Computed values

DFT-r2SCAN predicts that YMgIn2 in I-42m (remark: the crystal is unstable) has an energy given off on taking up solid Mg of 0.02 eV per Mg atom.
DFT-r2SCAN predicts that La8PtGe5 in I-4 (remark: the crystal is unstable) has an energy given off on taking up solid Mg of 0.85 eV per Mg atom.